Simulation summary

| Formula | Symmetry | Case | Theory | Remark | Result |
|---|---|---|---|---|---|
| CdAlSbTe | R3m, No. 160 | missing Sb atom (v_Sb) | r²SCAN+rVV10 with HSE06 band edges | further charges may be stable | ZPL (h⁺ capture at q = -2) 1.06 eV; Franck–Condon shift for hole capture at charge -2 0.19 eV; mean phonon energy of the q → q + 1 hole-capture transition with q = -2 26 meV; lower limit of the Huang-Rhys parameter for hole capture at q = -2 7.4; classical energy barrier for hole capture by multiphonon emission at charge -2 1.01 eV; E_em (radiative h⁺ capture, initial charge -2) 0.87 eV |
| Mg2Ge3O8 | C2/m, No. 12 | missing Mg atom (v_Mg) | r²SCAN with HSE06 band edges | - | ZPL (e⁻ capture at q = -1) 2.89 eV; relaxation energy E_rel (electron capture, initial charge -1) 1.22 eV; average phonon energy ⟨ħω⟩ for electron trapping at a defect of charge -1 72 meV; lower bound on the HR factor for electron capture at charge -1 17.1; classical electron capture barrier ΔE_b (initial charge -1) 0.57 eV; peak photon energy emitted if electron capture by the -1 charge state is radiative 1.67 eV |
| Ba2In2O5 | Ima2 | Mg on In's site, site 4b at 0.25 0.56 0.03 | r²SCAN with HSE06 band edges | further charges may be stable | ZPL (e⁻ capture at q = 0) 1.60 eV; relaxation energy E_rel (electron capture, initial charge 0) 0.93 eV; average phonon energy ⟨ħω⟩ for electron trapping at a defect of charge 0 41 meV; lower bound on the HR factor for electron capture at charge 0 22.5; classical electron capture barrier ΔE_b (initial charge 0) 0.12 eV; peak photon energy emitted if electron capture by the 0 charge state is radiative 0.67 eV |
| lithium orthoantimonate | P2/c, No. 13 | N substituting for O (N_O), 4g site at (0.28, 0.4, 0.51) | r²SCAN with HSE06 band edges | - | ZPL (e⁻ capture at q = 0) 2.85 eV; relaxation energy E_rel (electron capture, initial charge 0) 1.24 eV; average phonon energy ⟨ħω⟩ for electron trapping at a defect of charge 0 68 meV; lower bound on the HR factor for electron capture at charge 0 18.2; classical electron capture barrier ΔE_b (initial charge 0) 0.52 eV; peak photon energy emitted if electron capture by the 0 charge state is radiative 1.61 eV |
| CuAlTeSe | Cc | interstitial H | r²SCAN with HSE06 band edges | further charges may be stable | ZPL (e⁻ capture at q = +1) 1.43 eV; relaxation energy E_rel (electron capture, initial charge +1) 1.39 eV |
| Cd4BeSe5 | I-4, No. 82 | vanadium substituting for Cd | r²SCAN+rVV10 with HSE06 band edges | - | ZPL (h⁺ capture at q = 0) 1.36 eV; Franck–Condon shift for hole capture at charge 0 0.43 eV; mean phonon energy of the q → q + 1 hole-capture transition with q = 0 25 meV; lower limit of the Huang-Rhys parameter for hole capture at q = 0 17.5; classical energy barrier for hole capture by multiphonon emission at charge 0 0.51 eV; E_em (radiative h⁺ capture, initial charge 0) 0.93 eV |
| ScInF4 | C2/c | F vacancy, site 8f at 0.11 0.1 0.94 | r²SCAN with HSE06 band edges | further charges may be stable | ZPL (h⁺ capture at q = 0) 2.01 eV; Franck–Condon shift for hole capture at charge 0 1.05 eV; mean phonon energy of the q → q + 1 hole-capture transition with q = 0 29 meV; classical energy barrier for hole capture by multiphonon emission at charge 0 0.22 eV; E_em (radiative h⁺ capture, initial charge 0) 0.96 eV; PL FWHM (300 K, hole capture, initial charge 0) 0.58 eV |
| marcasite iron disulfide | - | missing Fe atom (v_Fe) | r²SCAN with HSE06 band edges | further charges may be stable | ZPL (h⁺ capture at q = -2) 1.15 eV; Franck–Condon shift for hole capture at charge -2 0.09 eV; E_em (radiative h⁺ capture, initial charge -2) 1.07 eV; PL FWHM (300 K, hole capture, initial charge -2) 0.16 eV |
| lithium hexahydridoplatinate(IV) | Fm-3m, No. 225 | missing Pt atom (v_Pt) | r²SCAN with HSE06 band edges | - | ZPL (h⁺ capture at q = 0) 3.29 eV; Franck–Condon shift for hole capture at charge 0 2.72 eV |
| calcium-ferrite-type CaCo2O4 | - | Cl substituting for O (Cl_O), crystallographic site 4c, frac. coords. [0.3, 0.25, 0.85] | r²SCAN with HSE06 band edges | further charges may be stable | ZPL (h⁺ capture at q = 0) 2.42 eV; Franck–Condon shift for hole capture at charge 0 0.29 eV; mean phonon energy of the q → q + 1 hole-capture transition with q = 0 56 meV; E_em (radiative h⁺ capture, initial charge 0) 2.14 eV |
| 6H-Ba4Ta2O9 | P63/m, No. 176 | F substituting for O (F_O), 6h position, fractional coordinates 0.47, 0.05, 0.25 | r²SCAN with HSE06 band edges | - | ZPL (h⁺ capture at q = 0) 4.43 eV; Franck–Condon shift for hole capture at charge 0 1.46 eV; mean phonon energy of the q → q + 1 hole-capture transition with q = 0 56 meV; lower limit of the Huang-Rhys parameter for hole capture at q = 0 25.9; classical energy barrier for hole capture by multiphonon emission at charge 0 1.51 eV; E_em (radiative h⁺ capture, initial charge 0) 2.97 eV |
| Hf3GeO8 | P-43m, No. 215 | Ge-on-Hf antisite defect (Ge_Hf) | r²SCAN with HSE06 band edges | - | ZPL (h⁺ capture at q = -2) 3.46 eV; Franck–Condon shift for hole capture at charge -2 1.27 eV; mean phonon energy of the q → q + 1 hole-capture transition with q = -2 52 meV; lower limit of the Huang-Rhys parameter for hole capture at q = -2 24.3; classical energy barrier for hole capture by multiphonon emission at charge -2 0.95 eV; E_em (radiative h⁺ capture, initial charge -2) 2.19 eV |
| Bi3Al5O12 | Ia-3d, No. 230 | Cr substituting for Al (Cr_Al), on the 24d position, fractional coordinates 0.38, 0, 0.25 | r²SCAN with HSE06 band edges | further charges may be stable | ZPL (h⁺ capture at q = 0) 2.53 eV; Franck–Condon shift for hole capture at charge 0 1.31 eV; mean phonon energy of the q → q + 1 hole-capture transition with q = 0 67 meV; lower limit of the Huang-Rhys parameter for hole capture at q = 0 19.4; classical energy barrier for hole capture by multiphonon emission at charge 0 0.28 eV; E_em (radiative h⁺ capture, initial charge 0) 1.22 eV |
| Mg6SeS5 | C2/m, No. 12 | Li substituting for Mg (Li_Mg), Wyckoff 4i, at 0.26 0 0.75 in direct coordinates | r²SCAN with HSE06 band edges | further charges may be stable | ZPL (e⁻ capture at q = 0) 3.02 eV; relaxation energy E_rel (electron capture, initial charge 0) 0.59 eV; average phonon energy ⟨ħω⟩ for electron trapping at a defect of charge 0 38 meV; lower bound on the HR factor for electron capture at charge 0 15.6; classical electron capture barrier ΔE_b (initial charge 0) 2.49 eV; peak photon energy emitted if electron capture by the 0 charge state is radiative 2.43 eV |
| Na3SbO3 | I-43m, No. 217 | Cl substituting for O (Cl_O) | r²SCAN with HSE06 band edges | - | ZPL (e⁻ capture at q = +1) 2.21 eV; relaxation energy E_rel (electron capture, initial charge +1) 0.81 eV; average phonon energy ⟨ħω⟩ for electron trapping at a defect of charge +1 42 meV; lower bound on the HR factor for electron capture at charge +1 19.6; classical electron capture barrier ΔE_b (initial charge +1) 0.60 eV; peak photon energy emitted if electron capture by the +1 charge state is radiative 1.39 eV |
| RuAsTe | P21/c | Te vacancy | r²SCAN with HSE06 band edges | further charges may be stable | ZPL (e⁻ capture at q = +1) 0.87 eV; relaxation energy E_rel (electron capture, initial charge +1) 0.08 eV; peak photon energy emitted if electron capture by the +1 charge state is radiative 0.79 eV; emission bandwidth at 300 K for electron capture by a center of charge +1 0.16 eV |